Simulation summary

Q: What does r2SCAN+rVV10 give for CuGa₂AsTe₂ (I4̄m2, no. 119)?
A: The net magnetisation is 0.00 μB per formula unit.

Task: estimate the r2SCAN result for Pt₃Si₄ (C2/m, no. 12).
Answer: net magnetisation 0.00 μB per formula unit

Q: What does r2SCAN give for CaRu2Si (Pmma) (remark: the magnetic order is undecided)?
A: The net magnetisation is 1.8 μB per formula unit.

Task: estimate the PBE result for Na₅GaSe₄ (P2₁/m, no. 11).
Answer: net magnetisation 0.00 μB per formula unit